## In4N2AsSb (P-4m2)
PBEsol results
Im(ñ) at 589 nm: 0.907
optical constant n at 193 nm: 1.391
Im(ñ) at 193 nm: 2.320